PW91 predicts that RbW3 (Fm-3m) (remark: doubtful: the cell and its end members may not have kept one structure) has a mixing energy relative to Rb and W in the Im-3m structure of 1988 meV per atom.